Calculated properties

When Ac2SeSTe [P3m1, trigonal] is calculated with MACE-MPA-0+D3(BJ) (machine-learned potential), the unit cell volume is 162.5 Å³ and the number of formula units Z is 1.